Simulation summary

amorphous zinc germanium tungsten indium oxide (Ge/(Zn+Ge+W+In) = 0.3, W/(Zn+Ge+W+In) = 0.2, In/(Zn+Ge+W+In) = 0.12) was studied in r2SCAN+rVV10 (remark: a learned potential made the glass), where its volumetric mass density equals 5.630 g/cm3, its modulus of elasticity equals 68.7 GPa, its mean cation coordination number equals 4.63, its mean bond distance equals 1.919 Å and its formation energy equals -1.85 eV per atom.

amorphous silicon aluminum lanthanum oxide (Al/(Si+Al+La) = 0.34, La/(Si+Al+La) = 0.31) was studied in r2SCAN+rVV10 (remark: a learned potential made the glass), where its volumetric mass density equals 4.113 g/cm3, its modulus of elasticity equals 90.443 GPa, its mean cation coordination number equals 5.108, its mean bond distance equals 2.065 Å and its formation energy equals -3.334 eV per atom.

amorphous titanium lanthanum silicon hafnium oxide (La/(Ti+La+Si+Hf) = 0.22, Si/(Ti+La+Si+Hf) = 0.2, Hf/(Ti+La+Si+Hf) = 0.14) was studied in r2SCAN+rVV10 (remark: a learned potential made the glass), where its density d equals 4.98 g/cm3.

Within DFT (r2SCAN), Ca7AuSn16O32 (Cm) is found to have a ρ_calc of 5.58 g/cm3, a signed distance to the hull of all other phases (positive above) of 159 meV/atom and an E_coh of 4.84 eV per atom.

Within r2SCAN+rVV10, TlCo3S5 (C2/m) is found to have a ρ_calc of 6.07 g/cm3 and an E_coh of 4.13 eV per atom.

amorphous Ge-Te-Sb-Se (28 at.% Te, 23 at.% Sb and 10 at.% Se, balance Ge) was studied in r2SCAN+rVV10 (remark: a learned potential made the glass), where its volumetric mass density equals 5.547 g/cm3, its modulus of elasticity equals 30.908 GPa, its average coordination number equals 3.073, its mean bond distance equals 2.679 Å and its formation energy equals 0.052 eV per atom.

CsPb12 (R-3) was studied in DFT (r2SCAN), where its ρ_calc equals 10.01 g/cm3, its signed distance to the hull of all other phases (positive above) equals 69 meV/atom, its E_coh equals 2.66 eV per atom and its total DOS at the Fermi energy equals 0.50 per eV per atom.

Ba2PdThO6 (R-3) was studied in DFT (r2SCAN), where its ρ_calc equals 7.63 g/cm3, its signed distance to the hull of all other phases (positive above) equals 16 meV/atom and its E_coh equals 5.76 eV per atom.

Sr2InRuO6 (C2/m) was studied in DFT (r2SCAN), where its ρ_calc equals 6.21 g/cm3, its signed distance to the hull of all other phases (positive above) equals -15 meV/atom and its E_coh equals 5.15 eV per atom.

Within r2SCAN+rVV10, amorphous Zn-doped In2O3 (22 cation % Zn) (remark: a learned potential made the glass) is found to have a density d of 6.70 g/cm3.

Within a learned potential, amorphous S-Ge-Sb (35 at.% Ge and 12 at.% Sb, balance S) is found to have a volumetric mass density of 3.616 g/cm3, an atomic number density of 38.185 atoms/nm³ and an average coordination number of 2.818.

Within r2SCAN+rVV10, amorphous Te-Ge-Sb (39 at.% Ge and 10 at.% Sb, balance Te) (remark: a learned potential made the glass) is found to have a volumetric mass density of 5.625 g/cm3, a modulus of elasticity of 26.565 GPa, an average coordination number of 2.913, a mean bond distance of 2.762 Å and a formation energy of 0.053 eV per atom.

Y2Ni3Cu4 (Fmmm) was studied in DFT (r2SCAN) (remark: elastically unstable), where its ρ_calc equals 7.77 g/cm3.

Y3FeTe (P21/m) was studied in r2SCAN+rVV10, where its ρ_calc equals 5.69 g/cm3.

Within DFT (r2SCAN), Ca2ZrO3 (P63/mmc) is found to have a ρ_calc of 4.71 g/cm3, a signed distance to the hull of all other phases (positive above) of 80 meV/atom and an E_coh of 6.10 eV per atom.

Within r2SCAN+rVV10, amorphous Se-As-Sb (23 at.% As and 20 at.% Sb, balance Se) (remark: a learned potential made the glass) is found to have a volumetric mass density of 4.840 g/cm3, a modulus of elasticity of 17.679 GPa, an average coordination number of 2.487, a mean bond distance of 2.536 Å and a formation energy of -0.100 eV per atom.